r²SCAN predicts that YAl₃O₆ in C2/c has a bulk modulus of 171 GPa. r2SCAN+rVV10 shifted to the HSE06 gap gives CaPb₂P₂ in P6₃/mmc a refractive index at 589 nm (across c) of 4.24 and a refractive index at 589 nm (along c) of 3.41. r²SCAN gives Ti₂FeAl₂ in I4₁/amd a site moments (Ti) of -0.17 μB and a site moments (Fe) of 0.54 μB. r2SCAN+rVV10 predicts that KV2Te3 in P21/m (remark: the magnetic order is undecided) has a largest atomic moment of 2.39 μB, a magnetisation of 0.34 T and a lead of parallel spins over the best other order of -49 meV per magnetic atom. r²SCAN predicts that a random alloy of Bi₀.₇₅Gd₁.₂₅Sn₂O₇ in Fd3̄m (remark: The cell didn't keep the structure that is given, since the atoms of one kind of site moved 0.17 Å together, so its values are those of a distorted form) has a mixing energy of -4.4 meV/atom, an interaction parameter of -0.103 eV per shared site, a density of 7.95 g/cm³ and a volume above Vegard's law of 0.5 %. r2SCAN + SOC gives holes in BaMgSiS4 in P21/m a highest power factor over relaxation time (300 K) of 13 ×10¹⁰ W/(m K² s), a highest power factor over relaxation time (600 K) of 23 ×10¹⁰ W/(m K² s) and a highest power factor over relaxation time (900 K) of 28 ×10¹⁰ W/(m K² s). r²SCAN gives Zr₂NbTiSi₄ in Pm a formation energy of -0.82 eV per atom. r²SCAN gives CePt₄In in F4̄3m a unscreened plasma energy of free electrons of 2.73 eV, a lowest plasmon of 12.40 eV, a sunlight absorbed by an opaque piece of 42 %, a daylight through a 10 nm film of 17 % and a mean interband ε2 from 800 to 2500 nm of 48. r²SCAN gives Y6CuS5 in C2/m a mean Bader charge (Y) of 1.73 e, a mean Bader charge (Cu) of -2.14 e and a mean Bader charge (S) of -1.64 e. r²SCAN gives Pd₃CuZn₅ in C2/m a bulk modulus of 145 GPa. HSE06 predicts that Ca3AuN in Pm-3m (+2.4% uniaxial strain along [001]) has a calculated band gap of 0.00 eV. r2SCAN+U gives FeAl₂O₄ in I4₁/amd a rms displacement at 298 K (Fe, c) of 0.062 Å, a rms displacement at 298 K (Fe, perpendicular to c) of 0.079 Å, a rms displacement at 298 K (Al, c) of 0.061 Å, a rms displacement at 298 K (Al, perpendicular to c) of 0.061 Å, a rms displacement at 298 K (O, c) of 0.065 Å and a rms displacement at 298 K (O, perpendicular to c) of 0.066 Å.